Computed values

crystal; system; functional; remark; result
Ge substituting for Ga at the Pt(001)/GaAs(001) interface; 2D concentration of 0.78×10¹⁴ atoms per cm²; r²SCAN; "the reference site may not be converged; an idealized interface; this method failed its lab check on Si and Ge"; segregation energy (from the interior of GaAs) -1.14 eV
C in place of Si at the interface of Pt2Si(001) on Si(001); 0.84×10¹⁴ per cm²; r²SCAN; "another sort of site lies lower; the contact is strongly strained; the reference site may not be converged; an idealized interface; this method failed its lab check"; "segregation energy (from the interior of Si) -0.42 eV; segregation energy (from the interior of Pt2Si) -4.08 eV"
S substituting for Si at the TiSi(001)/Si(111) interface; 2D concentration of 0.49×10¹⁴ atoms per cm²; r²SCAN; "the contact is strongly strained; an idealized interface; this method failed its lab check"; "segregation energy (from the interior of Si) -2.59 eV; segregation energy (from the interior of TiSi) -1.12 eV"
substitutional S impurity (Ge or Si site) at the Si0.5Ge0.5-on-Si(111) interface; 2D concentration of 1.95×10¹⁴ atoms per cm²; r²SCAN; the alloy is an ordered stand-in; "segregation energy (from the interior of Si) -0.07 eV; segregation energy (from the interior of Si0.5Ge0.5) -0.17 eV; partition energy (inside Si0.5Ge0.5 less inside Si) 0.10 eV"
Na as an interstitial at the interface of SiO2 on Si(001), model with a dimer; 1.69×10¹⁴ per cm²; r²SCAN; "an idealized interface; this method failed its lab check"; segregation energy (from the interior of Si) -2.93 eV
interfacial phosphorus impurity on silicon lattice sites, PtSi(001) on Si(001); 2D concentration of 0.84×10¹⁴ atoms per cm²; r²SCAN; "the reference site may not be converged; an idealized interface; this method failed its lab check"; "segregation energy (from the interior of Si) -0.91 eV; segregation energy (from the interior of PtSi) -1.82 eV; partition energy (inside PtSi less inside Si) 0.92 eV"
S in place of Ge or Si at the interface of Si on Si0.75Ge0.25(001); 1.66×10¹⁴ per cm²; r²SCAN; the alloy is an ordered stand-in; "segregation energy (from the interior of Si0.75Ge0.25) 0.01 eV; segregation energy (from the interior of Si) -0.06 eV; partition energy (inside Si less inside Si0.75Ge0.25) 0.06 eV"
hydrogen interstitial at the Er3Si5(0001)/Si(111) interface; 2D concentration of 1.3×10¹⁴ atoms per cm²; r²SCAN; "an idealized interface; this method failed its lab check"; "segregation energy (from the interior of Si) -2.54 eV; segregation energy (from the interior of Er3Si5) -0.64 eV; partition energy (inside Er3Si5 less inside Si) -1.90 eV; shift of the electron barrier (doped less clean) -0.01 eV"
Na as an interstitial at the interface of Ge on Si(001); 1.69×10¹⁴ per cm²; r²SCAN; -; "segregation energy (from the interior of Si) -0.29 eV; segregation energy (from the interior of Ge) -0.08 eV; partition energy (inside Ge less inside Si) -0.22 eV"
Mg_Al or Mg_Ga at the AlAs/GaAs(001) interface; 2D concentration of 1.56×10¹⁴ atoms per cm²; r²SCAN; -; "segregation energy (from the interior of GaAs) 0.03 eV; segregation energy (from the interior of AlAs) -0.08 eV; partition energy (inside AlAs less inside GaAs) 0.11 eV"
interstitial Cl at the Si0.5Ge0.5/Ge(001) interface; 2D concentration of 1.55×10¹⁴ atoms per cm²; r²SCAN; the alloy is an ordered stand-in; "segregation energy (from the interior of Ge) -0.18 eV; segregation energy (from the interior of Si0.5Ge0.5) 0.01 eV; partition energy (inside Si0.5Ge0.5 less inside Ge) -0.20 eV"
Bi in place of Si at the interface of C49-TiSi2(021) on Si(110); 1.19×10¹⁴ per cm²; HSE06; "the contact is strongly strained; the reference site may not be converged; an idealized interface; the same calculation in r2SCAN failed its lab check"; "segregation energy (from the interior of Si) -1.69 eV; segregation energy (from the interior of C49-TiSi2) -2.25 eV; partition energy (inside C49-TiSi2 less inside Si) 0.56 eV"